First-principles data

Formula; Space group; System; Method; net magnetization [μB per atom]
osmium tetrachloride; Cmmm; biaxially strained by +2% in the (001) plane; PBEsol+SOC; 0.0
Ni-Au compound NiAu; P4/nmm; under an applied pressure of 6 GPa; rMS-RPBEl; 0.3
Cu2ZnTiTe4; P31; -; r2SCAN meta-GGA; 0.0
B82-Zr₂Al; -; -; r2SCAN+rVV10; 0.0
potassium copper indium selenide K₃CuIn₄Se₈; P2₁; -; r2SCAN+rVV10; 0.0
PbAs₄O₁₂; R3̄; -; r2SCAN meta-GGA; 0.0
BiCu2O4; Fddd; -; r2SCAN meta-GGA; 0.1
zirconium manganese germanide ZrMnGe₂; Pbam; -; r2SCAN meta-GGA; 0.0
cesium lithium cobalt hydride Cs₂LiCoH₆; P3̄m1; -; r2SCAN+rVV10; 0.0
LuFeNO; P4/mmm; -; M06-SX; 1.0
radium strontium titanium oxide RaSrTi₂O₆; P4/mmm; -; r2SCANh; 0.0
lanthanum scandium zirconium oxide La₂ScZrO; P4/mmm; -; r2SCAN meta-GGA; 0.0